Formula, Symmetry, Functional, Antiferromagnetic transition temperature [K], MFA critical temperature Tc [K], Weiss temperature θW [K], Magnon bandwidth W [meV], Maximum magnon velocity [km s⁻¹]
K₂VCl₄F₂, C2/m, r²SCAN+U, 1.4, 3.6, -1.8, 2.4, 1.5